First-principles data

1. Cu3ScAl2Se6 in C2: rVV10 frequency of the lowest Γ-point optical mode (negative values denote imaginary frequencies) 43.42 cm⁻¹
2. Cd4S3Se in Cm: DFT (PBEsol) frequency of the lowest Γ-point optical mode (negative values denote imaginary frequencies) 37.66 cm⁻¹
3. BCMn4 in I422: HISS frequency of the lowest Γ-point optical mode (negative values denote imaginary frequencies) -503.8 cm⁻¹
4. W4Ag in I4/mmm: DFT (PBEsol) frequency of the lowest Γ-point optical mode (negative values denote imaginary frequencies) 94.69 cm⁻¹, basal-plane resistivity due to electron-phonon scattering at 300 K 102.5 μΩ-cm, phonon-limited resistivity along the c axis at 300 K 73.86 μΩ-cm, λ 1.521, electron mean free path λ (300 K) 2.084 nm
5. Sn2Te5 in C2/m: DFT (r2SCAN) frequency of the lowest Γ-point optical mode (negative values denote imaginary frequencies) 20.67 cm⁻¹
6. AlFeRuTi in F-43m: DFT (PBEsol) frequency of the lowest Γ-point optical mode (negative values denote imaginary frequencies) 213.5 cm⁻¹
7. Au2GaMn in Fm-3m: HSEsol frequency of the lowest Γ-point optical mode (negative values denote imaginary frequencies) 75.28 cm⁻¹
8. boron nitride in F-43m, +1.2% strain applied along the [001] axis: DFT (PBEsol) frequency of the lowest Γ-point optical mode (negative values denote imaginary frequencies) 1036 cm⁻¹, Tr(κ_L)/3 at 300 K 862.1 W/m·K, lattice thermal conductivity perpendicular to the c axis at 300 K 867.2 W/m·K, κ_L along the c axis at 300 K 852.0 W/m·K, direction-averaged lattice contribution to the thermal conductivity at 300 K with every element isotopically pure 1828 W/m·K [experiment: unstrained BN (cubic, F-43m): thermal conductivity 760 W/(m K) (300 K), thermal conductivity 6 W/(cm K) (polycrystal)]
9. Nb5Pt in C2/m: DFT (PBEsol) frequency of the lowest Γ-point optical mode (negative values denote imaginary frequencies) 109.5 cm⁻¹
10. NaRhSe2 in R-3m: DFT (PBEsol) frequency of the lowest Γ-point optical mode (negative values denote imaginary frequencies) 111.7 cm⁻¹
11. GaN in R3m, at 2.5 GPa: DFT (PBEsol) frequency of the lowest Γ-point optical mode (negative values denote imaginary frequencies) 86.78 cm⁻¹, average electronic part of the relative permittivity 5.903, orientationally averaged refractive index in the long-wavelength limit 2.430, signed birefringence (n_ε − n_ω) 0.016 [experiment: GaN (P63mc) at ambient pressure: electronic permittivity 5.3; GaN (hexagonal, P63mc) at ambient pressure: refractive index 2.33 (at 1240 nm, at 1 eV)]
12. BaSe2S in P-421m: PET-OMat-S (machine-learned potential) frequency of the lowest Γ-point optical mode (negative values denote imaginary frequencies) 52.94 cm⁻¹
13. GaInN2 in Pmc2_1: DFT (r2SCAN) frequency of the lowest Γ-point optical mode (negative values denote imaginary frequencies) 91.76 cm⁻¹, Tr(κ_L)/3 at 300 K 71.62 W/m·K, direction-averaged lattice contribution to the thermal conductivity at 300 K with every element isotopically pure 75.34 W/m·K
14. Co2NbZn in Fm-3m, under biaxial strain of +1.2% in the (001) plane: PET-OMat-S (machine-learned potential) frequency of the lowest Γ-point optical mode (negative values denote imaginary frequencies) 191.8 cm⁻¹
15. W2Co3Ni3 in R32: MACE-MPA-0 (machine-learned potential) frequency of the lowest Γ-point optical mode (negative values denote imaginary frequencies) 70.80 cm⁻¹
16. Bi2CaHfO6 in R3, under biaxial strain of -1.2% in the (0001) plane: MACE-MPA-0 (machine-learned potential) frequency of the lowest Γ-point optical mode (negative values denote imaginary frequencies) 71.34 cm⁻¹
17. delafossite CuO2Sc in R-3m: DFT (PBEsol) frequency of the lowest Γ-point optical mode (negative values denote imaginary frequencies) 133.7 cm⁻¹, average electronic part of the relative permittivity 6.119, orientationally averaged refractive index in the long-wavelength limit 2.474, signed birefringence (n_ε − n_ω) -0.166
18. Cu2InCoSe4 in I-42m: PET-OMat-S (machine-learned potential) frequency of the lowest Γ-point optical mode (negative values denote imaginary frequencies) 66.63 cm⁻¹
19. C2Mo3N2Ti in P-3m1: DFT (PBEsol) frequency of the lowest Γ-point optical mode (negative values denote imaginary frequencies) 143.3 cm⁻¹
20. HfNi2Zr3 in P4mm: PET-OMat-S (machine-learned potential) frequency of the lowest Γ-point optical mode (negative values denote imaginary frequencies) 53.80 cm⁻¹
21. infinite-layer LaNiO2, under biaxial strain of -3% in the (100) plane, other dimensions fixed: DFT (r2SCAN) (remark: doubtful) frequency of the lowest Γ-point optical mode (negative values denote imaginary frequencies) 117.7 cm⁻¹
22. F6FeHf in R-3m: DFT (PBEsol) frequency of the lowest Γ-point optical mode (negative values denote imaginary frequencies) 13.16 cm⁻¹
23. Cd2Pb2BiAs3 in C2, on the lattice of Cd2Sn2BiAs3: PET-MAD-S 1.6 (machine-learned potential) frequency of the lowest Γ-point optical mode (negative values denote imaginary frequencies) 22.55 cm⁻¹
24. CdBe2S2Se in Imm2: DFT (PBEsol) frequency of the lowest Γ-point optical mode (negative values denote imaginary frequencies) 82.41 cm⁻¹, average electronic part of the relative permittivity 6.239, orientationally averaged refractive index in the long-wavelength limit 2.498